r²SCAN gives EuCu4Al8 [I4/mmm] an occupation n_5d per Eu atom of 2.5, a Eu 5d-band center vs. EF (occupied states) of -3.13 eV, an occupation n_4f per Eu atom of 6.8, a Eu 4f-band center vs. EF (occupied states) of -0.55 eV, an occupation n_3d per Cu atom of 9.7 and a Cu 3d-band center vs. EF (occupied states) of -4.20 eV.

r²SCAN+rVV10 predicts that monoclinic Ge1 Te2 Y3 [C2/m, No. 12] has an occupation n_4d per Y atom of 2.1, an occupation n_4s per Ge atom of 1.4, a Ge 4s-band center vs. EF (occupied states) of -8.54 eV, an occupation n_4p per Ge atom of 3.3, a Ge 4p-band center vs. EF (occupied states) of -2.07 eV and an occupation n_5s per Te atom of 1.6.

r²SCAN+rVV10 gives YHBrCl [R3m] an occupation n_4d per Y atom of 1.8, an occupation n_1s per H atom of 1.2, a band center ε_1s − E_VBM of occupied H states of -2.10 eV, an occupation n_4p per Br atom of 5.3, a band center ε_4p − E_VBM of occupied Br states of -1.82 eV and an occupation n_3p per Cl atom of 5.4.

r²SCAN predicts that tetragonal CmIn [P4/mmm, No. 123] has an occupation n_5p per In atom of 2.0 and an In 5p-band center vs. EF (occupied states) of -1.97 eV.

r²SCAN gives tetragonal Ga4 Pd1 Pt1 [P4/mmm, No. 123] an occupation n_4p per Ga atom of 2.0 and a Ga 4p-band center vs. EF (occupied states) of -3.82 eV.

r²SCAN predicts that Y2Ir3PtAl4 [P-4m2] has an occupation n_4d per Y atom of 1.9, an Y 4d-band center vs. EF (occupied states) of -2.94 eV, an occupation n_5d per Ir atom of 8.3, an Ir 5d-band center vs. EF (occupied states) of -2.92 eV, an occupation n_5d per Pt atom of 9.0 and a Pt 5d-band center vs. EF (occupied states) of -4.21 eV.

r²SCAN+rVV10 predicts that C7H7NO4Se [P212121] has an occupation n_2p per C atom of 2.6, a band center ε_2p − E_VBM of occupied C states of -4.93 eV, an occupation n_1s per H atom of 0.5, a band center ε_1s − E_VBM of occupied H states of -6.65 eV, an occupation n_2p per O atom of 4.7 and a band center ε_2p − E_VBM of occupied O states of -3.54 eV.

r²SCAN+rVV10 predicts that monoclinic C9H6BrNO [P21/c, No. 14] has an occupation n_2p per N atom of 3.3, a band center ε_2p − E_VBM of occupied N states of -3.52 eV, an occupation n_4p per Br atom of 5.0 and a band center ε_4p − E_VBM of occupied Br states of -2.28 eV.

r²SCAN+rVV10 predicts that C14H18F6N2O2 [P-1] has an occupation n_2p per C atom of 2.6, a band center ε_2p − E_VBM of occupied C states of -4.85 eV, an occupation n_1s per H atom of 0.7, a band center ε_1s − E_VBM of occupied H states of -4.64 eV, an occupation n_2p per O atom of 4.6 and a band center ε_2p − E_VBM of occupied O states of -2.76 eV.

r²SCAN predicts that orthorhombic In2 Sc3 Y3 [Pmmm, No. 47] has an occupation n_4d per Y atom of 2.2, an Y 4d-band center vs. EF (occupied states) of -1.31 eV, an occupation n_3d per Sc atom of 1.7, a Sc 3d-band center vs. EF (occupied states) of -0.96 eV, an occupation n_5s per In atom of 1.2 and an In 5s-band center vs. EF (occupied states) of -5.78 eV.

r²SCAN+rVV10 gives monoclinic C8H14N2O9 [P21, No. 4] an occupation n_2p per C atom of 2.3, a band center ε_2p − E_VBM of occupied C states of -5.45 eV, an occupation n_1s per H atom of 0.5, a band center ε_1s − E_VBM of occupied H states of -6.28 eV, an occupation n_2p per O atom of 4.7 and a band center ε_2p − E_VBM of occupied O states of -3.30 eV.

r²SCAN gives orthorhombic O1 Sr1 Te1 Zn1 [Pnma, No. 62] an occupation n_5p per Te atom of 5.3 and a band center ε_5p − E_VBM of occupied Te states of -1.59 eV.